Computed values

Q: What does r2SCAN+rVV10 give for PdPaI₆ in C2/m, monoclinic?
A: The electron density-of-states effective mass is 6.1 m0, the 300 K effective density of conduction-band states NC is 3.7e+20 cm⁻³, the E(next same-spin CB) − E(lowest CB) is 0.22 eV, the hole mass is 1.1 m0, the mdh* is 2.9 m0 and the Nv at 300 K is 1.3e+20 cm⁻³.